Calculated properties

Ti₇SiN₈ (Fm3̄m)
functional: DFT-r2SCAN
mean linear thermal expansivity at 100 K: 2.9 ppm/°C
mean linear thermal expansivity at 200 K: 6.5 ppm/°C
mean linear thermal expansivity at 300 K: 8.4 ppm/°C
mean linear thermal expansivity at 400 K: 9.4 ppm/°C
mean linear thermal expansivity at 500 K: 10.0 ppm/°C
mean linear thermal expansivity at 700 K: 10.6 ppm/°C

ZnTa2O6 (Pbcn)
functional: DFT-r2SCAN
mean linear thermal expansivity at 100 K: 3.1 ppm/°C
mean linear thermal expansivity at 200 K: 5.0 ppm/°C
mean linear thermal expansivity at 300 K: 6.1 ppm/°C
mean linear thermal expansivity at 400 K: 6.7 ppm/°C
mean linear thermal expansivity at 500 K: 7.0 ppm/°C
mean linear thermal expansivity at 700 K: 7.4 ppm/°C

yttrium scandium oxide (Y₃ScO₆) (Ia3̄)
functional: DFT-r2SCAN
mean linear thermal expansivity at 100 K: 2.4 ppm/°C
mean linear thermal expansivity at 200 K: 5.8 ppm/°C
mean linear thermal expansivity at 300 K: 7.3 ppm/°C
mean linear thermal expansivity at 400 K: 8.0 ppm/°C
mean linear thermal expansivity at 500 K: 8.4 ppm/°C
mean linear thermal expansivity at 700 K: 8.8 ppm/°C

γ-Y₂Si₂O₇
functional: DFT-r2SCAN
mean linear thermal expansivity at 1000 K: 3.3 ppm/°C
mean linear thermal expansivity at 1300 K: 3.4 ppm/°C

zirconium zinc antimonide (Zr₅ZnSb₃) (P6₃/mcm)
functional: DFT-r2SCAN
mean linear thermal expansivity at 100 K: 6.4 ppm/°C
mean linear thermal expansivity at 200 K: 8.6 ppm/°C
mean linear thermal expansivity at 300 K: 9.2 ppm/°C
mean linear thermal expansivity at 400 K: 9.4 ppm/°C
mean linear thermal expansivity at 500 K: 9.5 ppm/°C
mean linear thermal expansivity at 700 K: 9.7 ppm/°C

chromium boride (Cr₅B₃) (I4/mcm)
functional: DFT-r2SCAN
mean linear thermal expansivity at 1000 K: 8.1 ppm/°C
mean linear thermal expansivity at 1300 K: 8.3 ppm/°C